## BaGaSn [P3m1]
r²SCAN results
optical reflectivity R at 450 nm: 42 %
optical reflectivity R at 550 nm: 37 %
optical reflectivity R at 633 nm: 49 %
optical reflectivity R at 650 nm: 49 %

## Au2ZrAl [Fm-3m]
r²SCAN results
optical reflectivity R at 450 nm: 50 %
optical reflectivity R at 550 nm: 55 %
optical reflectivity R at 633 nm: 57 %
optical reflectivity R at 650 nm: 58 %

## orthorhombic Sr₂AgZn₅ [Cmcm, no. 63]
r²SCAN results
optical reflectivity R at 450 nm: 69 %
optical reflectivity R at 550 nm: 69 %
optical reflectivity R at 633 nm: 72 %
optical reflectivity R at 650 nm: 72 %

## tetragonal Ti₅Ru₄Rh [P4/mmm, no. 123]
r²SCAN results
optical reflectivity R at 450 nm: 61 %
optical reflectivity R at 550 nm: 56 %
optical reflectivity R at 633 nm: 56 %
optical reflectivity R at 650 nm: 56 %

## orthorhombic Zr₃Zn₂Ga [Cmmm, no. 65]
r²SCAN results
optical reflectivity R at 450 nm: 50 %
optical reflectivity R at 550 nm: 49 %
optical reflectivity R at 633 nm: 50 %
optical reflectivity R at 650 nm: 50 %

## rhombohedral Ca₂CuSi [R3m, no. 160]
r2SCAN+rVV10 results
optical reflectivity R at 450 nm: 42 %
optical reflectivity R at 550 nm: 49 %
optical reflectivity R at 633 nm: 44 %
optical reflectivity R at 650 nm: 45 %

## Ca2Ag2Sn3 [Cmcm]
r²SCAN results
optical reflectivity R at 450 nm: 51 %
optical reflectivity R at 550 nm: 50 %
optical reflectivity R at 633 nm: 47 %
optical reflectivity R at 650 nm: 46 %

## tetragonal Li₅HgCd₄ [P4/mmm, no. 123]
r²SCAN results
optical reflectivity R at 450 nm: 84 %
optical reflectivity R at 550 nm: 80 %
optical reflectivity R at 633 nm: 79 %
optical reflectivity R at 650 nm: 80 %

## orthorhombic NiPt₂Zn₈ [Immm, no. 71]
r²SCAN results
optical reflectivity R at 450 nm: 54 %
optical reflectivity R at 550 nm: 61 %
optical reflectivity R at 633 nm: 67 %
optical reflectivity R at 650 nm: 68 %

## trigonal YMgPt₂Zn₂ [P-3m1, no. 164]
r²SCAN results
optical reflectivity R at 450 nm: 46 %
optical reflectivity R at 550 nm: 63 %
optical reflectivity R at 633 nm: 61 %
optical reflectivity R at 650 nm: 61 %

## monoclinic Pd₂Pt₂Cu₃ [C2/m, no. 12]
r²SCAN results
optical reflectivity R at 450 nm: 61 %
optical reflectivity R at 550 nm: 66 %
optical reflectivity R at 633 nm: 69 %
optical reflectivity R at 650 nm: 69 %

## HfPtCuZn [F-43m]
r²SCAN results
optical reflectivity R at 450 nm: 35 %
optical reflectivity R at 550 nm: 36 %
optical reflectivity R at 633 nm: 59 %
optical reflectivity R at 650 nm: 61 %

## MgPt2Ag [I4/mmm]
r²SCAN results
optical reflectivity R at 450 nm: 52 %
optical reflectivity R at 550 nm: 56 %
optical reflectivity R at 633 nm: 63 %
optical reflectivity R at 650 nm: 64 %

## orthorhombic Sc₂Au [Pnma, no. 62]
r²SCAN results
optical reflectivity R at 450 nm: 45 %
optical reflectivity R at 550 nm: 44 %
optical reflectivity R at 633 nm: 52 %
optical reflectivity R at 650 nm: 53 %

## tetragonal ScAl₂Si [I4/mmm, no. 139]
r²SCAN results
optical reflectivity R at 450 nm: 63 %
optical reflectivity R at 550 nm: 60 %
optical reflectivity R at 633 nm: 58 %
optical reflectivity R at 650 nm: 58 %

## tetragonal Au₆InSn [P4/mmm, no. 123]
r²SCAN results
optical reflectivity R at 450 nm: 60 %
optical reflectivity R at 550 nm: 71 %
optical reflectivity R at 633 nm: 80 %
optical reflectivity R at 650 nm: 81 %